Calculated properties

FeB-type HfSi (Pnma) was studied in DFT-r2SCAN, where its density of states at the Fermi energy including spin-orbit interaction equals 0.17 per eV per atom and its cohesive energy per atom with spin-orbit coupling (SOC) equals 6.20 eV/atom.

hexagonal Sb₃Te₃Y₁₀ (No. 189) was studied in r2SCAN+rVV10, where its density of states at the Fermi energy including spin-orbit interaction equals 0.47 per eV per atom.

trigonal K₃LiHg₂F₉ (potassium lithium mercury fluoride) (No. 164) was studied in DFT-r2SCAN, where its density of states at the Fermi energy including spin-orbit interaction equals 0.16 per eV per atom.

Within DFT-r2SCAN, orthorhombic La₂Pt₃As (lanthanum platinum arsenide) (No. 69) is found to have a density of states at the Fermi energy including spin-orbit interaction of 0.25 per eV per atom.

orthorhombic Pd₆Au₅Te (palladium gold telluride) (No. 71) was studied in DFT-r2SCAN, where its density of states at the Fermi energy including spin-orbit interaction equals 0.34 per eV per atom.

Within DFT-r2SCAN, hexagonal Ni₆ZnSb (nickel zinc antimonide) (No. 187) is found to have a density of states at the Fermi energy including spin-orbit interaction of 0.64 per eV per atom.

tetragonal Nb-Rh-Pd-Au compound NbRhPdAu (No. 119) was studied in DFT-r2SCAN, where its density of states at the Fermi energy including spin-orbit interaction equals 0.42 per eV per atom.

Within DFT-r2SCAN, tetragonal Fe-Rh-Pt compound Fe₄Rh₅Pt (No. 123) is found to have a density of states at the Fermi energy including spin-orbit interaction of 0.56 per eV per atom and a cohesive energy per atom with spin-orbit coupling (SOC) of 5.16 eV/atom.

Within DFT-r2SCAN, trigonal La-Ag-Sn compound LaAg₈Sn₃ (No. 156) is found to have a density of states at the Fermi energy including spin-orbit interaction of 0.35 per eV per atom.

Within DFT-r2SCAN, TlCu2SeS2 (Cc) is found to have a density of states at the Fermi energy including spin-orbit interaction of 0.47 per eV per atom.

Within DFT-r2SCAN, tetragonal Sr₂Au₄InGe₃ (strontium gold indium germanide) (No. 115) is found to have a density of states at the Fermi energy including spin-orbit interaction of 0.37 per eV per atom.

tetragonal tungsten bronze Ba₃O₁₅Ta₅ was studied in DFT-r2SCAN, where its density of states at the Fermi energy including spin-orbit interaction equals 0.11 per eV per atom.

Within DFT-r2SCAN, La2Pt4AgSi3 (P-4m2) is found to have a density of states at the Fermi energy including spin-orbit interaction of 0.43 per eV per atom.

monoclinic Y-Pd-Pt compound Y₃Pd₂Pt (No. 11) was studied in DFT-r2SCAN, where its density of states at the Fermi energy including spin-orbit interaction equals 0.60 per eV per atom.

Within DFT-r2SCAN, monoclinic Ti-Pt-Zn compound TiPt₆Zn₅ (No. 12) is found to have a density of states at the Fermi energy including spin-orbit interaction of 0.25 per eV per atom and a cohesive energy per atom with spin-orbit coupling (SOC) of 4.27 eV/atom.

Within DFT-r2SCAN, IrB (P63/mmc) is found to have a density of states at the Fermi energy including spin-orbit interaction of 0.14 per eV per atom and a cohesive energy per atom with spin-orbit coupling (SOC) of 6.49 eV/atom.

orthorhombic Sc-Ir-Pd-Al compound Sc₂IrPdAl₄ (No. 38) was studied in DFT-r2SCAN, where its density of states at the Fermi energy including spin-orbit interaction equals 0.52 per eV per atom.

Within DFT-r2SCAN, rhombohedral ZrSnS₂ (zirconium tin sulfide) (No. 166) is found to have a density of states at the Fermi energy including spin-orbit interaction of 0.50 per eV per atom.

Within DFT-r2SCAN, tetragonal B₂GdN₂Rh₂Yb (No. 99) is found to have a density of states at the Fermi energy including spin-orbit interaction of 0.81 per eV per atom.

Within DFT-r2SCAN, orthorhombic Ta-Cr-Co compound TaCrCo (No. 38) is found to have a density of states at the Fermi energy including spin-orbit interaction of 0.97 per eV per atom and a cohesive energy per atom with spin-orbit coupling (SOC) of 5.24 eV/atom.

Within r2SCAN+rVV10, monoclinic As₂AuNSr₆ (No. 14) is found to have a density of states at the Fermi energy including spin-orbit interaction of 0.10 per eV per atom.

Within DFT-r2SCAN, tetragonal Mg-Au compound Mg₃Au₄ (No. 139) is found to have a density of states at the Fermi energy including spin-orbit interaction of 0.27 per eV per atom.

tetragonal Zr-Pt-In compound Zr₂Pt₂In (No. 127) was studied in DFT-r2SCAN, where its density of states at the Fermi energy including spin-orbit interaction equals 0.46 per eV per atom.

Within DFT-r2SCAN, orthorhombic Y-Pt-Zn-Ga compound YPtZn₂Ga (No. 44) is found to have a density of states at the Fermi energy including spin-orbit interaction of 0.47 per eV per atom.

YMg4Ir (Pmma) was studied in DFT-r2SCAN, where its density of states at the Fermi energy including spin-orbit interaction equals 0.53 per eV per atom and its cohesive energy per atom with spin-orbit coupling (SOC) equals 3.19 eV/atom.

Within DFT-r2SCAN, monoclinic Pt₂Te (platinum telluride) (No. 12) is found to have a density of states at the Fermi energy including spin-orbit interaction of 0.46 per eV per atom.

Within DFT-r2SCAN, Pt2CoGa (I4/mmm) is found to have a density of states at the Fermi energy including spin-orbit interaction of 0.25 per eV per atom.

orthorhombic V-W-Mo compound V₃WMo₈ (No. 71) was studied in DFT-r2SCAN, where its density of states at the Fermi energy including spin-orbit interaction equals 0.53 per eV per atom.

FePd15Bi4 (P4/mmm) was studied in DFT-r2SCAN, where its density of states at the Fermi energy including spin-orbit interaction equals 0.57 per eV per atom.

Within r2SCAN+rVV10, monoclinic Rb₂ScPaSe₄ (rubidium scandium protactinium selenide) (No. 10) is found to have a density of states at the Fermi energy including spin-orbit interaction of 0.46 per eV per atom.

rhombohedral Au-Ga-Sn compound AuGaSn₂ (No. 160) was studied in DFT-r2SCAN, where its density of states at the Fermi energy including spin-orbit interaction equals 0.41 per eV per atom.

Within DFT-r2SCAN, hexagonal La-Pd-Sn compound LaPd₂Sn (No. 194) is found to have a density of states at the Fermi energy including spin-orbit interaction of 0.61 per eV per atom.